{"compound": "a-O-Si-N (36.4 at.% Si and 18.2 at.% N, balance O)", "system": "H_N defect, mean of the individual site values", "method": "HSE", "remark": "this method missed its lab check in oxides; a learned potential made the glass; HSE06 spreads holes too much in silica; often inside a band", "+1 → +2 charge transition level above the valence band top, atoms fixed in the relaxed structure of charge state +1 [eV]": -0.45, "unrelaxed charge transition level, energy below E_CBM, +1 → +2 in the +1 geometry [eV]": 5.81}
{"compound": "amorphous TiO2", "system": "Mo on Ti's site, mean over sites", "method": "HSE", "remark": "this method missed its lab check; a learned potential made the glass", "-1 → 0 charge transition level above the valence band top, atoms fixed in the relaxed structure of charge state -1 [eV]": 2.71, "unrelaxed charge transition level, energy below E_CBM, -1 → 0 in the -1 geometry [eV]": 1.53}
{"compound": "a-O-W (25 at.% W, balance O)", "system": "Ag_i defect, mean of the individual site values", "method": "HSE", "remark": "this method missed its lab check; a learned potential made the glass; only 1 of 6 sites gave a value", "+2 → +3 charge transition level above the valence band top, atoms fixed in the relaxed structure of charge state +2 [eV]": -0.37, "unrelaxed charge transition level, energy below E_CBM, +2 → +3 in the +2 geometry [eV]": 4.23}
{"compound": "a-O-La (40 at.% La, balance O)", "system": "Y_La defect, mean of the individual site values", "method": "HSE", "remark": "this method missed its lab check; a learned potential made the glass", "+1 → 0 charge transition level above the valence band top, atoms fixed in the relaxed structure of charge state +1 [eV]": 2.38, "unrelaxed charge transition level, energy below E_CBM, +1 → 0 in the +1 geometry [eV]": 2.40}
{"compound": "a-O-Sn (33.3 at.% Sn, balance O)", "system": "Mo_Sn defect, mean of the individual site values", "method": "HSE", "remark": "this method missed its lab check; a learned potential made the glass", "+1 → +2 charge transition level above the valence band top, atoms fixed in the relaxed structure of charge state +1 [eV]": 1.02, "unrelaxed charge transition level, energy below E_CBM, +1 → +2 in the +1 geometry [eV]": 1.29, "0 → +1 charge transition level above the valence band top, atoms fixed in the relaxed structure of charge state 0 [eV]": 1.71, "unrelaxed charge transition level, energy below E_CBM, 0 → +1 in the 0 geometry [eV]": 0.58}
{"compound": "a-Si-N-O (40 at.% N and 20 at.% O, balance Si)", "system": "Nb_Si defect, mean of the individual site values", "method": "HSE", "remark": "this method missed its lab check in oxides; a learned potential made the glass", "-1 → 0 charge transition level above the valence band top, atoms fixed in the relaxed structure of charge state -1 [eV]": 2.19, "unrelaxed charge transition level, energy below E_CBM, -1 → 0 in the -1 geometry [eV]": 2.58}
{"compound": "a-Al-N (50 at.% N, balance Al)", "system": "Al_i defect, mean of the individual site values", "method": "HSE", "remark": "this method missed its lab check in oxides; a learned potential made the glass; only 3 of 6 sites gave a value", "+1 → +2 charge transition level above the valence band top, atoms fixed in the relaxed structure of charge state +1 [eV]": 0.58, "unrelaxed charge transition level, energy below E_CBM, +1 → +2 in the +1 geometry [eV]": 2.85}